BaSrMgSi2O7 [P21], Si vacancy, site 2a at 0.44 0.47 0.6, in the growth that favours it most
functional: r²SCAN with HSE06 band edges
defect formation energy at mid-gap: 5.01 eV

rhombohedral BaGeF6 [R-3m], K atom occupying a Ba lattice site (K(Ba)), defect formation energy minimized over growth conditions
functional: r²SCAN with HSE06 band edges
remark: further charges may be stable
defect formation energy at mid-gap: -1.28 eV

monoclinic CuAlTeS [Cc], Te on the S site (Te(S)), defect formation energy minimized over growth conditions
functional: r²SCAN with HSE06 band edges
defect formation energy at mid-gap: 0.14 eV

orthorhombic Ca2BiO2(AsO4) [Cmc2_1], Sn atom occupying a Bi lattice site (Sn(Bi)), defect formation energy minimized over growth conditions
functional: r²SCAN with HSE06 band edges
defect formation energy at mid-gap: 1.54 eV

hexagonal Ge3Sb2O9 [P6_3/m], vacant O site (Va(O)), 6h site at (0.26, 0.19, 0.25), under the most favorable growth conditions for the defect
functional: r²SCAN+rVV10 with HSE06 band edges
remark: From another starting structure this defect rearranged the whole cell, so a lower form exists, its energies are upper limits, and its levels may be wrong
defect formation energy at mid-gap: 0.99 eV

monoclinic Tb3ONSe2 [C2/m], As atom occupying a Se lattice site (As(Se)), Wyckoff position 4i (0.37, 0, 0.53), at the chemical potential limit that most favours the defect
functional: r²SCAN with HSE06 band edges
remark: further charges may be stable
defect formation energy at mid-gap: 1.12 eV

tetragonal ThOSe [P4/nmm], N atom occupying a Se lattice site (N(Se)), defect formation energy minimized over growth conditions
functional: r²SCAN with HSE06 band edges
defect formation energy at mid-gap: 2.75 eV

tetragonal ordered CdGe0.5Si0.5P2 [I-4], Al atom occupying a Si lattice site (Al(Si)), defect formation energy minimized over growth conditions
functional: r²SCAN with HSE06 band edges
defect formation energy at mid-gap: 0.12 eV

OsTe2 [Pnnm], interstitial H, in the growth that favours it most
functional: r²SCAN with HSE06 band edges
defect formation energy at mid-gap: 1.43 eV

La3InO6 [Cmc21], N on O's site, site 4a at 0 0.47 0.73, in the growth that favours it most
functional: r²SCAN with HSE06 band edges
remark: further charges may be stable
defect formation energy at mid-gap: 2.65 eV

tetragonal ordered In0.5Al0.5Sb [P-4m2], In on the Al site (In(Al)), defect formation energy minimized over growth conditions
functional: r²SCAN+rVV10 with HSE06 band edges
defect formation energy at mid-gap: -0.03 eV

rhombohedral ordered Sn0.5Ge0.5Te [R3m], Ge self-interstitial (Ge(i)), defect formation energy minimized over growth conditions
functional: r²SCAN+rVV10 with HSE06 band edges
remark: further charges may be stable
defect formation energy at mid-gap: 0.83 eV